Computed values

Na$_{3}$Cu$_{2}$O$_{4}$ (P2$_{1}$/c) / r2SCAN / electron DOS effective mass 1.7 m0 / N$_{c}$ at 300 K 5.7e+19 cm^-3 / gap to the next-higher conduction band in the same spin channel 0.00 eV / effective mass of holes 6.0 m0 / effective hole mass for density of states calculations 17 m0 / valence band effective density of states N$_{v}$ at 300 K 1.7e+21 cm^-3
Y(BH$_{4}$)$_{3}$ (Fm$\bar{3}$c), Ge$_\text{B}$ center / r2SCAN with HSE06 band edges / unpaired-spin count for q = +1 0.00 / unpaired-spin count for q = 0 1 / unpaired-spin count for q = -1 0.00
Ba$_{8}$Sr$_{6}$Pt (R$\bar{3}$) / r2SCAN / relative change in magnetic moment per unit volumetric strain, (dM/M)/(dV/V) -0.06 / bulk modulus of elasticity 10.7 GPa
CuZn2GaTe4 (I-42m) / r2SCAN+rVV10 / density 5.85 g/cm3 / formation energy with respect to competing phases 5 meV atom⁻¹ / cohesive energy 2.99 eV per atom